DFT results

* Hg$_2$As$_3$Br (space group #15), point defect S$_\text{Br}$: r2SCAN+rVV10 with HSE06 band edges E(-/+) - E$_{VBM}$ 0.59 eV, E$_{CBM}$ - E(-/+) 0.87 eV